Computed values

According to DFT-r2SCAN, BaCaGdSbO6 (C2/c) has a volume per atom of 14.5 Å^3/atom. At the DFT-r2SCAN level, Mn2IrPt5 (Pbam) shows a volume per atom of 14.8 Å^3/atom.